{"compound": "SrZnIn", "space_group": "P-6m2", "method": "r²SCAN", "hyperbolic window width [eV]": 0.00, "avg. Im ε_inter for λ from 800 to 2500 nm": 21}